Computed values

CaPb₃S₄ [R3̄m] by r²SCAN → conventional cell volume (hexagonal axes, Z = 3) 620.9 Å³
PtPdSi2 [Cc] by GGA-PBE → unit cell volume (32 atoms) 486.3 Å³, volume per atom 15.20 Å³
TiNi2In [Fm-3m] by r²SCAN → cell volume (Z = 4) 223.9 Å³, volume per atom 13.99 Å³
CaCdPb [P6̄2m] by r²SCAN → unit cell volume 249.8 Å³, number of atoms in the cell 9
Au₂Ga₂TeS₃ [C2] by r²SCAN → unit cell volume 374.7 Å³, number of formula units Z 2
KSrH₃ [R3c] by r²SCAN → volume of the conventional unit cell (hexagonal axes, Z = 6) 628.2 Å³
CuIn₅Se₈ [P4̄2m] by r2SCAN+rVV10 → cell volume V (14 atoms) 384.6 Å³
Mn₃RhAs₄ [Pm] by r²SCAN → conventional cell volume 125.6 Å³, number of atoms in the cell 8
Ba₂Sr(AsO₄)₂ [R3̄m] by r²SCAN → unit-cell volume (hexagonal axes, Z = 3) 596.7 Å³, volume per atom 15.30 Å³
B2 RuAl [Pm3̄m] by LAK → cell volume 27.27 Å³, number of formula units Z 1, volume per atom 13.64 Å³
Ba₂PtCuSb₂ [P6̄m2] by r²SCAN → unit cell volume 177.9 Å³, number of atoms in the cell 6
HfCoP [P6̄m2] by HISS+SOC → unit cell volume (3 atoms) 41.69 Å³